Simulation summary

Crystal  Space group  Theory  Result
orthorhombic ZnS  Cmc2₁  SevenNet-0 (machine-learned potential)  cell volume (Z = 4) 162.1 Å³
alpha-WB  I4₁/amd  rVV10  volume of the unit cell 170.1 Å³; number of atoms in the cell 16
Ti8NbN  Cmcm  r2SCAN  cell volume V 642.4 Å³; number of atoms in the cell 40
tetragonal AgBaSi₃  I4mm  HSE06  unit-cell volume (Z = 2) 208.7 Å³
β-ZnNi  Pm3̄m  PBE  unit cell volume 24.12 Å³; number of atoms in the cell 2
monoclinic Al₃Sc₂YN₆  Cm  r2SCAN  conventional cell volume 255.9 Å³; number of atoms in the cell 24
monoclinic AlMgNa₄As₃  P2₁/c  r2SCAN  conventional cell volume (Z = 4) 781.6 Å³; volume per atom 21.71 Å³
orthorhombic Ti₅Ba₆OS₁₅  C222₁  r2SCAN  volume of the unit cell (Z = 4) 2539 Å³
rhombohedral KClF₆  R3̄m  PBEsol  cell volume V (hexagonal axes) 367.9 Å³; number of formula units Z 3
tetragonal Mo₆Ta  I4/mmm  PBEsol  unit cell volume 218.7 Å³; number of atoms in the cell 14; volume per atom 15.62 Å³
cubic Zn₂YMg  Fm3̄m  PBEsol  conventional cell volume (16 atoms) 304.8 Å³; volume per atom 19.05 Å³
monoclinic SnTi₂Pb₃O₉  Cm  PBEsol  conventional cell volume (30 atoms) 384.9 Å³